Simulation summary

At the PBEsol+DMFT level, Sr2NiCu (R3m) shows an electronic specific heat coefficient of 8.596 mJ/(mol K²).